compound; space group; system; expt.; method; remark; result
FeSiTi4; P4/mcc; -; -; r²SCAN; -; "energy above hull 98 meV/atom; cohesive energy 5.01 eV/atom; states at Fermi level 0.65 per eV per atom; unenhanced Sommerfeld coefficient 9.24 mJ/(mol K²); density 4.95 g/cm³"
Mn4Pd15Ti; P4/mmm; -; -; r²SCAN; -; "energy above hull 3 meV/atom; cohesive energy 4.38 eV/atom; states at Fermi level 0.68 per eV per atom; unenhanced Sommerfeld coefficient 32.2 mJ/(mol K²); density 10.43 g/cm³"
VB2 (vanadium diboride); R-3m; ε_[0001] = +1.6%, uniaxial; unstrained VB2 (P6/mmm): Sommerfeld coefficient 4.74 mJ/(mol K²); PBEsol+DMFT; -; electronic heat capacity coefficient γ 1.431 mJ/(mol K²)
FeNiPt; Imm2; -; -; r2SCAN, harmonic; -; "ratio of the lowest phonon gap's upper edge to its lower (1 if there is no gap) by r2SCAN 1; zero-point energy by r2SCAN 31.0 meV per atom; vibrational entropy at 298 K by r2SCAN 98.7 J/(mol K)"
Mo2STe3; P3m1; under biaxial strain of +2% in the (0001) plane; -; PBEsol+DMFT; -; electronic heat capacity coefficient γ 1.356 mJ/(mol K²)
FeN3Sr3; Cmcm; -; -; r²SCAN; -; "vibrational entropy (50 K) 16.1 J/(mol K); vibrational entropy (100 K) 56.7 J/(mol K); vibrational entropy (200 K) 130.9 J/(mol K); vibrational entropy (298 K) 186.9 J/(mol K); vibrational entropy (600 K) 298.2 J/(mol K); vibrational entropy (1000 K) 385.0 J/(mol K)"
Cu2Se3Y; C2/m; -; -; r²SCAN; -; "energy above hull 90 meV/atom; cohesive energy 4.19 eV/atom; states at Fermi level 0.63 per eV per atom; unenhanced Sommerfeld coefficient 8.94 mJ/(mol K²); density 5.45 g/cm³"
Cl6Rb2W; C2/m; -; -; r2SCAN+U+rVV10; -; "isochoric heat capacity (50 K) 99.0 J/(mol K); isochoric heat capacity (100 K) 158.4 J/(mol K); isochoric heat capacity (200 K) 200.7 J/(mol K); isochoric heat capacity (298 K) 212.4 J/(mol K); isochoric heat capacity (600 K) 221.4 J/(mol K); isochoric heat capacity (1000 K) 223.2 J/(mol K)"
Na5CmO5; C2/m; -; -; r²SCAN; -; "energy above hull 0.0 meV/atom; cohesive energy 4.05 eV/atom; states at Fermi level 0.19 per eV per atom; unenhanced Sommerfeld coefficient 0.55 ×10⁻⁴ k_B/K per atom; density 4.74 g/cm³; net moment 5 μB per formula unit"
a-SiO2–P2O5 (89.5 mol% SiO2, 10.5 mol% P2O5); -; -; -; r2SCAN+rVV10; a learned potential made the glass; "vibrational entropy at 300 K 1.70 k_B per atom; zero-point energy 106 meV/atom"
MgRhZr2; P4mm; -; -; PBEsol+DMFT; -; electronic heat capacity coefficient γ 4.200 mJ/(mol K²)
AlTa; P21/m; -; AlTa (phase not stated): linear thermal expansion coefficient 11.43 10⁻⁶/K; r²SCAN; -; "lowest optical phonon at the zone centre (negative if imaginary) 121.2 cm⁻¹; mean linear thermal expansion coefficient at 300 K 6.899 10⁻⁶/K; mean Grüneisen parameter at 300 K 1.482; heat capacity at constant pressure at 300 K 46.22 J/(mol K); entropy at 298.15 K 57.72 J/(mol K)"